Calculated properties

Ba₂LaTaO₆ [C2/m, monoclinic], -3% biaxial strain in the (001) plane | r2SCAN | energy relative to the unstrained cell 16.98 meV/atom | mean in-plane stress, positive in tension -5.722 GPa
BaScAuTe₃ [Cmcm, orthorhombic], -1.6% biaxial strain in the (001) plane | PBEsol | energy relative to the unstrained cell 4.834 meV/atom | mean in-plane stress, positive in tension -1.723 GPa
Bi-IV, -3% uniaxial strain along [010], other dimensions held | PBEsol (remark: doubtful) | energy relative to the unstrained cell 7.086 meV/atom
In₂AlAsSb₂ [I4̄m2, tetragonal], +4.5% biaxial strain in the (001) plane | r2SCAN | energy relative to the unstrained cell 26.95 meV/atom | mean in-plane stress, positive in tension 2.955 GPa
AsSeCl [P3m1, trigonal], +1.5% biaxial strain in the (0001) plane | r2SCAN+D4 | energy relative to the unstrained cell 3.312 meV/atom | mean in-plane stress, positive in tension 1.529 GPa
chalcopyrite CuGaSe₂ [I4̄2d, tetragonal], +1% biaxial strain in the (100) plane, other dimensions held | r2SCAN+D4 | energy relative to the unstrained cell 2.088 meV/atom | mean in-plane stress, positive in tension 1.516 GPa
In₃Al₂GaSb₆ [P31m, trigonal], +0.75% biaxial strain in the (0001) plane | r2SCAN | energy relative to the unstrained cell 1.204 meV/atom | mean in-plane stress, positive in tension 0.791 GPa
KCaI₂Br [P1, triclinic], +3% biaxial strain in the (001) plane | PET-MAD-S 1.6+D3(BJ) (machine-learned potential) | energy relative to the unstrained cell 4.637 meV/atom | mean in-plane stress, positive in tension 0.634 GPa
open-framework Si (Si24), +0.8% uniaxial strain along [010] | BEEF-vdW | energy relative to the unstrained cell 0.754 meV/atom | uniaxial stress, positive in tension 1.406 GPa
zinc-blende Si₀.₅Ge₀.₅, +2.25% uniaxial strain along [110], other dimensions held | WC | energy relative to the unstrained cell 5.326 meV/atom | uniaxial stress, positive in tension 3.481 GPa
SnSi2 [I41/amd], -2.25% biaxial strain in the (001) plane | PBEsol | energy relative to the unstrained cell 9.788 meV/atom | mean in-plane stress, positive in tension -2.941 GPa
ordered In₀.₅Ga₀.₅As₀.₇₅Sb₀.₂₅ [P3m1, trigonal], -1% biaxial strain in the (0001) plane | r2SCAN | energy relative to the unstrained cell 2.129 meV/atom | mean in-plane stress, positive in tension -1.277 GPa
CsRbAgSb [Ama2, orthorhombic], +1.5% biaxial strain in the (001) plane | PBEsol | energy relative to the unstrained cell 1.921 meV/atom | mean in-plane stress, positive in tension 0.522 GPa
polar orthorhombic HfO₂ [Pca2₁, orthorhombic], +3.6% shear strain between [100] and [010] | r2SCAN | energy relative to the unstrained cell 6.154 meV/atom | shear stress 4.891 GPa
InAl₇N₅AsP₂ [Pm, monoclinic], +2% uniaxial strain along [010], other dimensions held | r2SCAN+D3(BJ)+SOC | energy relative to the unstrained cell 3.855 meV/atom | uniaxial stress, positive in tension 4.384 GPa
GaAl5P5As [Cm], -2% biaxial strain in the (001) plane | PBEsol | energy relative to the unstrained cell 9.145 meV/atom | mean in-plane stress, positive in tension -3.566 GPa
orthorhombic GeSe, +1.5% uniaxial strain along [010], other dimensions held | r2SCAN+rVV10 | energy relative to the unstrained cell 1.411 meV/atom | uniaxial stress, positive in tension 1.374 GPa
VFe₂Ni₃ [P4/mmm, tetragonal], +2.4% biaxial strain in the (001) plane | PBEsol (remark: doubtful) | energy relative to the unstrained cell 11.10 meV/atom
CoPdNi₃ [Imm2, orthorhombic], +1.2% uniaxial strain along [001] | MACE-MPA-0 (machine-learned potential) | energy relative to the unstrained cell 1.028 meV/atom | uniaxial stress, positive in tension 2.232 GPa
RhGa [P2₁3, cubic], +1% biaxial strain in the (001) plane | r2SCAN | energy relative to the unstrained cell 2.264 meV/atom | mean in-plane stress, positive in tension 2.756 GPa
Na₂CO₃ [P6₃/mmc, hexagonal], -1.5% biaxial strain in the (0001) plane, other dimensions held | PBEsol | energy relative to the unstrained cell 2.818 meV/atom | mean in-plane stress, positive in tension -2.552 GPa
wurtzite AlAs [P6₃mc, hexagonal], -1.2% uniaxial strain along [0001] | PET-MAD-S 1.6 (machine-learned potential) | energy relative to the unstrained cell 1.493 meV/atom | uniaxial stress, positive in tension -1.695 GPa
ordered MgSe₀.₁₂₅S₀.₁₂₅Te₀.₇₅ [Pm, monoclinic], -1% uniaxial strain along [010] | PBEsol | energy relative to the unstrained cell 0.337 meV/atom | uniaxial stress, positive in tension -0.352 GPa
AlBN₂ [Pc, monoclinic], +1.5% uniaxial strain along [001] | rev-vdW-DF2 | energy relative to the unstrained cell 3.098 meV/atom | uniaxial stress, positive in tension 7.373 GPa